compound, space group, method, remark, result
Ba₄AsPO, Cmcm, HSE06+SOC, -, relaxation-time-normalized electrical conductivity of the undoped crystal at 600 K 3.3e-05 ×10¹⁸ per Ω m s; relaxation-time-normalized electrical conductivity of the undoped crystal at 900 K 0.0032 ×10¹⁸ per Ω m s
yttrium scandium indium selenide YSc₂In₃Se₆, C2/m, r2SCAN+SOC, "The undoped crystal's own electrons and holes change the coefficient by 10 μV/K or more up to 10¹⁸ per cm³ at 600 K and up to 10¹⁹ at 900 K, and the second set's often at heavier doping and lower temperature too. Those values hang on the gap, and on giving electrons and holes the same relaxation time. r2SCAN usually makes a gap too narrow", smallest eigenvalue of the σ/τ tensor at zero doping and 300 K 0.00034 ×10¹⁸ per Ω m s; smallest eigenvalue of the σ/τ tensor at zero doping and 600 K 0.079 ×10¹⁸ per Ω m s; smallest eigenvalue of the σ/τ tensor at zero doping and 900 K 0.58 ×10¹⁸ per Ω m s
CdGaSbTe, R3m, HSE06+SOC, -, relaxation-time-normalized electrical conductivity of the undoped crystal at 300 K 0.00020 ×10¹⁸ per Ω m s; relaxation-time-normalized electrical conductivity of the undoped crystal at 600 K 0.034 ×10¹⁸ per Ω m s; relaxation-time-normalized electrical conductivity of the undoped crystal at 900 K 0.24 ×10¹⁸ per Ω m s
Cu₂ZnSiTe₂Se₂, Fmm2, r2SCAN+SOC, "The undoped crystal's own electrons and holes change the coefficient by 10 μV/K or more up to 10¹⁹ per cm³ at 600 K and up to 10¹⁹ at 900 K, and the second set's often at heavier doping and lower temperature too. Those values, of which some even have their sign reversed, hang on the gap, and on giving electrons and holes the same relaxation time. r2SCAN usually makes a gap too narrow. HSE06 gives these bands a gap of 0.85 eV", relaxation-time-normalized electrical conductivity of the undoped crystal parallel to the a axis at 300 K 0.0051 ×10¹⁸ per Ω m s; relaxation-time-normalized electrical conductivity of the undoped crystal parallel to the a axis at 600 K 0.29 ×10¹⁸ per Ω m s; relaxation-time-normalized electrical conductivity of the undoped crystal parallel to the a axis at 900 K 1.6 ×10¹⁸ per Ω m s; intrinsic b-axis conductivity normalised by the relaxation time τ at 300 K 0.0018 ×10¹⁸ per Ω m s; intrinsic b-axis conductivity normalised by the relaxation time τ at 600 K 0.11 ×10¹⁸ per Ω m s; intrinsic b-axis conductivity normalised by the relaxation time τ at 900 K 0.59 ×10¹⁸ per Ω m s
HgGeSe, P3m1, r2SCAN+SOC, "The undoped crystal's own electrons and holes change the coefficient by 10 μV/K or more up to 10¹⁹ per cm³ at 300 K, up to 10²⁰ at 600 K and up to 10²⁰ at 900 K, and the second set's often at heavier doping and lower temperature too. Those values, of which some even have their sign reversed, hang on the gap, and on giving electrons and holes the same relaxation time. r2SCAN usually makes a gap too narrow. HSE06 gives these bands a gap of 0.20 eV", relaxation-time-normalized electrical conductivity of the undoped crystal at 300 K 0.50 ×10¹⁸ per Ω m s; relaxation-time-normalized electrical conductivity of the undoped crystal at 600 K 3.2 ×10¹⁸ per Ω m s; relaxation-time-normalized electrical conductivity of the undoped crystal at 900 K 7.5 ×10¹⁸ per Ω m s
Ba₂Zn₂P₂O, C2/m, r2SCAN+SOC, "The undoped crystal's own electrons and holes change the coefficient by 10 μV/K or more up to 10¹⁸ per cm³ at 900 K, and the second set's often at heavier doping and lower temperature too. Those values hang on the gap, and on giving electrons and holes the same relaxation time. r2SCAN usually makes a gap too narrow. HSE06 gives these bands a gap of 1.61 eV", relaxation-time-normalized electrical conductivity of the undoped crystal at 600 K 6e-05 ×10¹⁸ per Ω m s; relaxation-time-normalized electrical conductivity of the undoped crystal at 900 K 0.0056 ×10¹⁸ per Ω m s
CdPd3O4, Pm-3n, r2SCAN+SOC, "The undoped crystal's own electrons and holes change the coefficient by 10 μV/K or more up to 10²⁰ per cm³ at 300 K, up to 10²¹ at 600 K and up to 10²¹ at 900 K, and the second set's often at heavier doping and lower temperature too. Those values, of which some even have their sign reversed, hang on the overlap, and on giving electrons and holes the same relaxation time. r2SCAN can close a real gap", relaxation-time-normalized electrical conductivity of the undoped crystal at 300 K 14 ×10¹⁸ per Ω m s; relaxation-time-normalized electrical conductivity of the undoped crystal at 600 K 25 ×10¹⁸ per Ω m s; relaxation-time-normalized electrical conductivity of the undoped crystal at 900 K 35 ×10¹⁸ per Ω m s
magnesium cadmium selenide MgCd₂Se₃, Imm2, r2SCAN+SOC, -, relaxation-time-normalized electrical conductivity of the undoped crystal parallel to the a axis at 900 K 0.00022 ×10¹⁸ per Ω m s; intrinsic b-axis conductivity normalised by the relaxation time τ at 900 K 0.00019 ×10¹⁸ per Ω m s; undoped electrical conductivity over relaxation time along the c axis at 900 K 0.00020 ×10¹⁸ per Ω m s